Simulation summary

Crystal & Space group & Case & Method & Result & experiment \\
\hline
C$_9$H$_{12}$N$_2$O & P2$_1$, No. 4 & - & r2SCAN+rVV10 & average Bader charge of C 0.23 e; average Bader charge of H 0.14 e; average Bader charge of O -1.26 e; average Bader charge of N -1.29 e & - \\
CoNb$_2$O$_6$ (cobalt(II) niobate) & P4$_2$/mnm, No. 136 & - & r2SCAN+U & energy above hull (E$_{hull}$) 24 meV per atom; mass per unit volume 5.48 g/cm3 & CoNb2O6 (Pbcn): density 5.56 g/cm³ \\
ScGa & Cmcm, No. 63 & - & r²SCAN & magnetic transition temperature (MFA) 41 K; Curie-Weiss temperature θ$_{CW}$ 41 K; magnon bandwidth W 151 meV & - \\
MoMn2Ni9 & P4/mmm & - & r²SCAN & EFG V$_{zz}$ (Mo) 2.33 ×10²¹ V/m²; molybdenum electric field gradient (EFG) asymmetry parameter 0.00; magnitude of the Mo quadrupole coupling constant 1.24 MHz; highest zero-field quadrupole resonance frequency of the Mo nuclei 0.372 MHz; EFG V$_{zz}$ (Mn) 0.13 ×10²¹ V/m²; manganese electric field gradient (EFG) asymmetry parameter 0.00 & - \\
C13H10ClI2N & C2/c & - & r2SCAN+rVV10 & I 5p electron count per atom (filled states) 5.0; normalized first moment of the occupied I 5p projected density of states about the VBM -1.35 eV; Cl 3p electron count per atom (filled states) 5.6; normalized first moment of the occupied Cl 3p projected density of states about the VBM -1.40 eV & - \\
Mg3AsClI2 & Pm & - & HSE06 & calculated band gap 2.43 eV & - \\
Nb4GaC2 & R-3m & - & r²SCAN & Nb 4d contribution to N(E$_F$) in states per eV per Nb atom 0.67; Ga 4s contribution to N(E$_F$) in states per eV per Ga atom 0.014; Ga 4p contribution to N(E$_F$) in states per eV per Ga atom 0.15; C 2p contribution to N(E$_F$) in states per eV per C atom 0.054 & - \\
Nb$_2$Co$_{12}$P$_7$ & P$\bar{6}$, No. 174 & - & r²SCAN & density of states at the Fermi energy 0.37 per eV per atom & - \\
Er$_3$Zn$_6$Si$_2$ & R$\bar{3}$m, No. 166 & - & r²SCAN & heat of formation -0.51 eV/atom & - \\
CsCdPuCl$_6$ & Imma, No. 74 & - & r2SCAN+U & magnetisation μ$_{0M}$ 0.17 T & - \\
Cs$_2$RbGaF$_6$ & Fm$\bar{3}$m, No. 225 & (110)-oriented surface, 6.5 Å film & HSE06 & conduction band minimum below the vacuum level 1.30 eV & - \\
NaCa6TiSi4O16(O2) & P-1 & - & r²SCAN & magnetisation μ$_{0M}$ 0.030 T & - \\